Simulation summary

- orthorhombic Ni$_{2}$IrCu (Cmmm): r²SCAN d ln M/d ln V 2.25, bulk modulus of elasticity 238 GPa
- triclinic Ti$_{5}$VS$_{10}$ (P$\bar{1}$): r²SCAN d ln M/d ln V 4.04, bulk modulus of elasticity 54.3 GPa
- rhombohedral Zr$_{3}$TaCr$_{8}$ (R3m): r²SCAN d ln M/d ln V 15.5, bulk modulus of elasticity 155 GPa
- tetragonal MnPd$_{6}$Ge (P4/mmm): r²SCAN d ln M/d ln V 0.35, bulk modulus of elasticity 168 GPa
- tetragonal Ti$_{3}$WGa$_{2}$ (P4/mmm): r²SCAN d ln M/d ln V 2.63, bulk modulus of elasticity 146 GPa
- Sc3Al (P63/mmc): r²SCAN d ln M/d ln V 0.96, bulk modulus of elasticity 67.5 GPa
- monoclinic Ca$_{2}$MgRuO$_{6}$ (P2$_{1}$/c): r²SCAN d ln M/d ln V 0.07, bulk modulus of elasticity 148 GPa
- Mg2Mn12P7 (P-6): r²SCAN d ln M/d ln V 1.28, bulk modulus of elasticity 98.2 GPa
- orthorhombic MgFeAl$_{4}$ (Pmma): r²SCAN d ln M/d ln V 2.11, bulk modulus of elasticity 73.4 GPa
- tetragonal Ti$_{4}$MnRu$_{5}$ (P4/mmm): r²SCAN d ln M/d ln V 0.73, bulk modulus of elasticity 215 GPa
- tetragonal Nb$_{6}$FeRu (I4/mmm): r²SCAN d ln M/d ln V 2.34, bulk modulus of elasticity 192 GPa